Calculated properties

W4Ag (I4/m)
functional: EAM (force field)
lowest zone-center optical phonon frequency (negative if imaginary): 121.8 cm⁻¹

(0001) La5Sn3 surface (#193), terminated by 2 La, with La3Sn3 beneath
functional: r2SCAN
work function Φ: 2.28 eV

MgCd2Y3Au2Ag (Amm2), Amm2 order with 33% unlike pairs
functional: r2SCAN
enthalpy of formation: -0.64 eV atom⁻¹

Tl2CaPaTe4 (P2/m)
functional: r2SCAN+rVV10
largest sphere-integrated spin magnetisation: 0.95 μ_B